First-principles data

When monoclinic CsGaC$_{9}$Te$_{2}$ (P2$_{1}$/c) is calculated with r²SCAN+rVV10, the cell volume V (52 atoms) is 1020 Å³.
When trigonal Ga$_{3}$AlN$_{4}$ (P3m1) is calculated with GFN1-xTB (tight binding), the cell volume V is 102.5 Å³ and the number of formula units Z is 1.
We ran DFT-PBEsol on monoclinic InAlS$_{2}$ (C2) and found that its cell volume V is 406.8 Å³, its number of formula units Z is 4 and its volume per atom is 25.43 Å³.
We ran DFT-PBE on SrIn2As2 (P63/mmc) and found that its cell volume V is 293.4 Å³ and its number of formula units Z is 2.
We ran B1WC on tetragonal Ca$_{3}$PIBr$_{2}$ (P4/mmm) and found that its cell volume V is 207.2 Å³, its number of atoms in the cell is 7 and its volume per atom is 29.60 Å³.
We ran r²SCAN+rVV10 on sphalerite (ZnS) and found that its cell volume V (8 atoms) is 154.7 Å³.
When BC8 Sn is calculated with DFT-PBE, the cell volume V (16 atoms) is 539.5 Å³ and the volume per atom is 33.72 Å³.
When ReRuB2 (Imm2) is calculated with DFT-r2SCAN, the cell volume V is 82.56 Å³ and the number of atoms in the cell is 8.
When hexagonal close-packed Al is calculated with DFT (LDA), the cell volume V is 31.56 Å³ and the number of atoms in the cell is 2.
When orthorhombic PbZrS$_{3}$ (Pnma) is calculated with DFT-r2SCAN, the cell volume V (20 atoms) is 492.6 Å³ and the volume per atom is 24.63 Å³.
We ran PET-OMat-S (machine-learned potential) on orthorhombic HfCoGe (Pnma) and found that its cell volume V (12 atoms) is 182.5 Å³.
When K4U3TiN8 (C2) is calculated with DFT-r2SCAN, the cell volume V (32 atoms) is 524.5 Å³.